formula & symmetry & theory & remark & heat of formation [eV per atom] & measured \\
\hline
trigonal V₆CrFe₂ & P3̄m1 & DFT-r2SCAN & - & -0.02 & - \\
SrIrRu & Imma & DFT-r2SCAN & - & 0.01 & - \\
triclinic Rb₁₀K₉In(N₃)₂₀ & P1 & r2SCAN+rVV10 & - & -0.21 & - \\
hexagonal Sb₄As₂Te₃ & P6̄m2 & r2SCAN+rVV10 & - & 0.00 & - \\
hexagonal GST-147 & P3̄m1 & r2SCAN+rVV10 & - & -0.12 & formation enthalpy = -135.32 kJ/mol (layered tetradymite-like, 298 K, silver-saturated, extrapolated from 455-505 K, EMF of galvanic cells) \\
Nb3N & Pnma & DFT-HSE06 & doubtful: it includes the strain energy of another functional's geometry & -0.73 & - \\
monoclinic Mo₂InGaO₆ & Pm & BEEF-vdW & - & -1.49 & - \\
monoclinic Ti₄Co₂AgIn₄ & P2/m & DFT-r2SCAN & - & -0.26 & - \\
tetragonal Mg₂Cd₅ZnO₈ & P4mm & DFT (LDA) & doubtful: it includes the strain energy of another functional's geometry & -1.46 & - \\
tetragonal MgHfCoRh & P4mm & DFT-r2SCAN & - & -0.51 & - \\
orthorhombic La₃Cu₂Sn₂ & Immm & DFT-HSE06 & doubtful: it includes the strain energy of another functional's geometry & -0.64 & - \\
cubic Cs₂NaTlF₆ & Fm3̄m & DFT-r2SCAN & - & -2.69 & - \\